Calculated properties

Crystal & Space group & Theory & Result \\
\hline
rhombohedral Ho$_2$Zn$_{17}$ & R$\bar{3}$m & r2SCAN & E_above_hull 0.0 meV per atom; Fermi-level density of states 0.21 per eV per atom; Sommerfeld parameter γ from the bare DOS at E$_F$ 9.3 mJ/(mol K²); density 8.22 g/cm^3 \\
monoclinic GaN$_3$Sc$_2$ & P2$_1$/m & PBEsol & lowest ω$_{opt}$(Γ) (< 0 if imaginary) 97.46 cm^-1; mean coefficient of linear thermal expansion at T = 300 K 9.960 ppm/°C; average Grüneisen parameter at 300 K 2.095; C$_p$(300 K) 118.38 J/(mol K); absolute entropy at 298.15 K 108.00 J/(mol K) \\